First-principles data

SevenNet-0 (machine-learned potential) gives ZnCd2MgSe4 (R3m, no. 160) a shear modulus (Hill average) of 16.31 GPa, a Young's modulus (Hill average) of 43.91 GPa, an elastic constant C11 of 73.43 GPa, an elastic constant C12 of 36.05 GPa, an elastic constant C13 of 32.15 GPa and an elastic constant C33 of 79.59 GPa.
PET-MAD-S 1.6 (machine-learned potential) predicts that AlNaAs (C2/m, no. 12) has a shear modulus (Hill average) of 13.50 GPa, a Young's modulus (Hill average) of 36.36 GPa, a Poisson's ratio (Hill average) of 0.347, a longitudinal speed of sound in a polycrystal of 4.289 km/s, a transverse speed of sound in a polycrystal of 2.077 km/s and an elastic Debye temperature of 247.7 K.
MACE-MPA-0 (machine-learned potential) gives SnCaTeO6 (P312, no. 149) a shear modulus (Hill average) of 48.83 GPa, a Young's modulus (Hill average) of 125.2 GPa, an elastic constant C11 of 222.1 GPa, an elastic constant C12 of 100.5 GPa, an elastic constant C13 of 50.36 GPa and an elastic constant C33 of 103.3 GPa.
CHGNet 0.3.0 (machine-learned potential) gives NiGeO3 (Cmcm, no. 63) a shear modulus (Hill average) of 56.76 GPa, a Young's modulus (Hill average) of 152.6 GPa, a Poisson's ratio (Hill average) of 0.344, a longitudinal speed of sound in a polycrystal of 6.190 km/s, a transverse speed of sound in a polycrystal of 3.019 km/s and an elastic Debye temperature of 475.7 K.
HSE06 hybrid DFT predicts that Rb2MnBr4 (I4/mmm) (remark: not the ground state) has a shear modulus (Hill average) of 7.73 GPa, a Young's modulus (Hill average) of 20.15 GPa, an elastic constant C11 of 31.96 GPa, an elastic constant C12 of 7.53 GPa, an elastic constant C13 of 10.91 GPa and an elastic constant C33 of 31.91 GPa.
PET-OMAD-S (machine-learned potential) predicts that GaPd6Ca2 (C2/m, no. 12) has a shear modulus (Hill average) of 36.48 GPa, a Young's modulus (Hill average) of 98.62 GPa, a Poisson's ratio (Hill average) of 0.352, a longitudinal speed of sound in a polycrystal of 4.396 km/s, a transverse speed of sound in a polycrystal of 2.101 km/s and an elastic Debye temperature of 270.4 K.
PET-OMat-S (machine-learned potential) predicts that V2CrBaO8 (P-3m1, no. 164) has a shear modulus (Hill average) of 20.54 GPa, a Young's modulus (Hill average) of 55.50 GPa, an elastic constant C11 of 130.3 GPa, an elastic constant C12 of 72.74 GPa, an elastic constant C13 of 29.07 GPa and an elastic constant C33 of 76.81 GPa.
SevenNet-0+D3(BJ) (machine-learned potential) predicts that RhSeI (P21/m) (remark: doubtful: it relaxed to a cell whose proportions differ from the given one's by over 8%) has a shear modulus (Hill average) of 9.82 GPa, a Young's modulus (Hill average) of 25.46 GPa and a Poisson's ratio (Hill average) of 0.296.
PET-OMat-S (machine-learned potential) predicts that AgSn3 (P4/mmm) has a shear modulus (Hill average) of 11.95 GPa, a Young's modulus (Hill average) of 33.38 GPa, an elastic constant C11 of 81.81 GPa, an elastic constant C12 of 27.87 GPa, an elastic constant C13 of 48.53 GPa and an elastic constant C33 of 74.71 GPa.
MACE-MPA-0 (machine-learned potential) gives IrPdGe4 (P4/mmm) a shear modulus (Hill average) of 15.60 GPa, a Young's modulus (Hill average) of 44.78 GPa, an elastic constant C11 of 134.4 GPa, an elastic constant C12 of 105.0 GPa, an elastic constant C13 of 104.6 GPa and an elastic constant C33 of 137.3 GPa.
DFT (PBEsol) gives LiCdSb (P63mc) a shear modulus (Hill average) of 16.31 GPa, a Young's modulus (Hill average) of 43.31 GPa, an elastic constant C11 of 70.67 GPa, an elastic constant C12 of 45.06 GPa, an elastic constant C13 of 19.36 GPa and an elastic constant C33 of 71.48 GPa.
GAM gives In4AsPSb2 (I-4, no. 82) a shear modulus (Hill average) of 23.48 GPa, a Young's modulus (Hill average) of 58.30 GPa, a highest zone-centre vibration of the computed cell of 263.1 cm⁻¹, an energy of mixing from In2PSb and In2AsSb in the I-42d structure of 1.806 meV/atom, a Poisson's ratio (Hill average) of 0.241 and a Vickers hardness (empirical estimate) of 3.546 GPa.
PET-OMat-S (machine-learned potential) gives Co2FeMnSi2 (Pmc2_1, no. 26) ((1,1) superlattice) a shear modulus (Hill average) of 84.81 GPa, a Young's modulus (Hill average) of 216.7 GPa, a highest zone-centre vibration of the computed cell of 447.8 cm⁻¹, a Poisson's ratio (Hill average) of 0.277, a longitudinal speed of sound in a polycrystal of 6.357 km/s and a transverse speed of sound in a polycrystal of 3.528 km/s.
PET-MAD-S 1.6 (machine-learned potential) gives CdSb2 (Pa-3) a shear modulus (Hill average) of 4.67 GPa, a Young's modulus (Hill average) of 13.50 GPa, an energy relative to the I4122 structure of 192.1 meV/atom, a Poisson's ratio (Hill average) of 0.447, a longitudinal speed of sound in a polycrystal of 2.682 km/s and a transverse speed of sound in a polycrystal of 0.832 km/s.
PET-MAD-S 1.6 (machine-learned potential) predicts that Bi2CuPtBa2 (P-6m2, no. 187) has a shear modulus (Hill average) of 22.96 GPa, a Young's modulus (Hill average) of 59.65 GPa, an elastic constant C11 of 92.54 GPa, an elastic constant C12 of 51.86 GPa, an elastic constant C13 of 26.40 GPa and an elastic constant C33 of 66.41 GPa.
DFT (PBEsol) predicts that Cs2AcLaS4 (P2/m) has a shear modulus (Hill average) of 20.65 GPa, a Young's modulus (Hill average) of 52.62 GPa, a Poisson's ratio (Hill average) of 0.274, a longitudinal speed of sound in a polycrystal of 3.705 km/s, a transverse speed of sound in a polycrystal of 2.068 km/s and an elastic Debye temperature of 214.4 K.